First-principles data

Task: estimate the r²SCAN result for gallium suboxide [P-1].
Answer: volume per atom 17 Å³/atom

Q: What does r²SCAN give for Ba6PtIn2O [Fm-3m]?
A: The volume per atom is 39 Å³/atom.

Task: estimate the r²SCAN result for cesium magnesium hexacyanoferrate(II) [Fm-3m].
Answer: volume per atom 18 Å³/atom

Task: estimate the GGA-PBEsol result for Zn2PbMnO6 [R3].
Answer: volume per atom 11 Å³/atom

Task: estimate the GGA-PBEsol result for Sc3Co2Ga [P4/mmm] (-2.4% strain applied along the [001] axis).
Answer: volume per atom 16 Å³/atom

Task: estimate the r²SCAN result for SrCuP2 [Cmcm].
Answer: volume per atom 19 Å³/atom

Task: estimate the r²SCAN+D3(BJ)-ATM result for Ta2W3N5 [P-6m2].
Answer: volume per atom 10 Å³/atom

Task: estimate the PBEsol+D3 result for Mg5ZnO6 [P-3m1] (at 10 GPa).
Answer: volume per atom 9 Å³/atom